Calculations on N1 Pu1 Te1 in P4/nmm (+3% biaxial strain in the (001) plane, other dimensions held) with PBEsol yield an average DOS within approximately ±0.2 eV of the Fermi level of 1.775 states/eV per atom, a spin polarization near EF of 71.64 %, a maximum local spin moment of 4.013 μ_B, an E_strain of 25.30 meV per atom and a mean in-plane stress σ∥ (positive = tensile) of 7.007 GPa.
Calculations on the (1 1 0) facet of C1 N1 Nb2 in Cmc21 (8.2 Å film) with HSE06 yield an average DOS within approximately ±0.2 eV of the Fermi level of 0.280 states/eV per atom.
Calculations on the (1 1 0) facet of Au1 Fe1 Pd2 in P4/mmm (3.9 Å film) with HSE12s yield an average DOS within approximately ±0.2 eV of the Fermi level of 0.353 states/eV per atom, a spin polarization near EF of -11.52 % and a maximum local spin moment of 3.614 μ_B.
With r2SCAN, we obtain for Nb1 Si2 Ti1 in Pmc21 an average DOS within approximately ±0.2 eV of the Fermi level of 0.526 states/eV per atom.
With r2SCAN, we obtain for Mo4 Ti5 in P-3m1 an average DOS within approximately ±0.2 eV of the Fermi level of 1.083 states/eV per atom, a Voigt–Reuss–Hill shear modulus of 46.34 GPa, an isotropic Young's modulus in the Voigt–Reuss–Hill (VRH) scheme of 126.9 GPa, an elastic constant C11 of 223.6 GPa, an elastic constant C12 of 129.8 GPa and an elastic constant C13 of 122.2 GPa.
With OFR2, we obtain for Si2 Ti2 Zr1 in P4/mbm an average DOS within approximately ±0.2 eV of the Fermi level of 0.784 states/eV per atom.
Calculations on C2 Ge1 Si2 Sn1 in P3m1 with PBEsol yield an average DOS within approximately ±0.2 eV of the Fermi level of 0.169 states/eV per atom, a mean ρ0 × λ over crystal directions of 28.81 10⁻¹⁶ Ω m², a basal-plane ρλ of 24.19 10⁻¹⁶ Ω m² and a product of resistivity and electron mean free path along the c direction of 46.62 10⁻¹⁶ Ω m².
With HSE06, we obtain for Mn3 W5 in I4/mmm an average DOS within approximately ±0.2 eV of the Fermi level of 0.598 states/eV per atom, a spin polarization near EF of 25.70 % and a maximum local spin moment of 3.559 μ_B.